First-principles data

At the rev-vdW-DF2 level, monoclinic Ag2BiSbSe4 (space group P2/m) shows a unit cell volume of 199.3 Å³ and a number of formula units Z of 1.

At the GGA-PBEsol level, monoclinic Fe2PtNi (space group P2/m) shows a unit-cell volume of 48.81 Å³ and a number of atoms in the cell of 4.

According to r²SCAN, tetragonal Sr2MnO3S (space group P4/nmm) has a volume of the unit cell (Z = 2) of 209.4 Å³.

At the r²SCAN level, Bi4FeS7 (space group C2/m) shows a unit cell volume of 587.5 Å³, a number of atoms in the cell of 24 and a volume per atom of 24.48 Å³.

According to PET-MAD-S 1.6 (machine-learned potential), LaIr2Si2 (space group P4/nmm) has a unit cell volume of 176.4 Å³ and a number of formula units Z of 2.

At the r²SCAN level, Bi2FeAlO6 (space group P4/mmm) (remark: doubtful) shows a unit cell volume (10 atoms) of 112.1 Å³ and a volume per atom of 11.21 Å³.

At the r²SCAN level, orthorhombic Y3GaO (space group Cmcm) shows a conventional cell volume of 421.4 Å³ and a number of formula units Z of 4.

According to r²SCAN, 2H-SiGe has a unit-cell volume (4 atoms) of 85.79 Å³.